Computed values

| Formula | Symmetry | Method | Remark | Result |
|---|---|---|---|---|
| Mn2GaB2 | Cmmm | r2SCAN meta-GGA | - | shear modulus 106 GPa; Young's modulus 253 GPa; Poisson ratio 0.19; density 6.72 g/cm³; hydrostatic bulk modulus 127 GPa; universal anisotropy index 0.87 |
| AgBr6Fe2I2 | P-1 | r2SCAN+U+rVV10 | - | formation energy -0.4 eV per atom |
| amorphous Mo68Ni18P14 | - | r2SCAN meta-GGA | a learned potential made the glass | density 9.250 g/cm³; mean coordination 12.303; mean bond length 2.744 Å; formation energy -0.005 eV/atom |
| Ba2O6RuTh | C2/m | r2SCAN meta-GGA | - | sizes of spin moments (with spin-orbit coupling, Ru) 1.12 μB |